chalcopyrite CuInSe<sub>2</sub> (space group No. 122); PBE+D3; volume of the unit cell: 394.9 Å³; number of formula units Z: 4
Ba1 Bi2 O6 Zr1 (space group No. 148); DFT-LDA; unit cell volume (hexagonal axes): 499.3 Å³; number of atoms in the cell: 30; volume per atom: 16.64 Å³
Co1 Cu1 (space group No. 12); EAM (force field); unit cell volume: 183.7 Å³; number of formula units Z: 8
Ca2 N2 Sr1 (space group No. 164); GGA-PBEsol; unit-cell volume (Z = 1): 90.78 Å³
chalcopyrite AgInTe<sub>2</sub>; r²SCAN; conventional cell volume: 544.9 Å³; number of atoms in the cell: 16; volume per atom: 34.05 Å³
Cs1 S2 Tb1 (space group No. 194); r²SCAN; unit cell volume: 234.2 Å³; number of atoms in the cell: 8; volume per atom: 29.27 Å³
Ba2 Hf1 O6 Sn1 (space group No. 139); HSE; unit cell volume: 570.4 Å³; number of atoms in the cell: 40
Nb4 W3 (space group No. 8); GGA-PBEsol; cell volume V (Z = 2): 232.3 Å³
antifluorite K<sub>2</sub>S; PET-OMAD-S+D3(BJ) (machine-learned potential); cell volume V (12 atoms): 371.9 Å³
Al2 C1 Ga2 (space group No. 166); r²SCAN; volume of the unit cell (hexagonal axes): 208.8 Å³; number of atoms in the cell: 15; volume per atom: 13.92 Å³
H2 Pd2 Th1 (space group No. 191); DFT-LDA; unit-cell volume (5 atoms): 64.85 Å³
Fe1 Zn5 Zr6 (space group No. 71); GGA-PBEsol; volume of the conventional unit cell: 418.4 Å³; number of formula units Z: 2
NaAuC2N2 (space group R-3); MACE-MPA-0 (machine-learned potential); cell volume (hexagonal axes, Z = 9): 998.8 Å³; volume per atom: 18.50 Å³
C6 Nb5 Ta1 (space group No. 25); GGA-PBEsol; cell volume V: 136.0 Å³; number of formula units Z: 1
ScZrRuCu (space group F-43m); MACE-MPA-0 (machine-learned potential); unit cell volume: 275.8 Å³; number of formula units Z: 4
As1 Cr1 S1 (space group No. 29); r²SCAN; volume of the conventional unit cell: 210.4 Å³; number of atoms in the cell: 12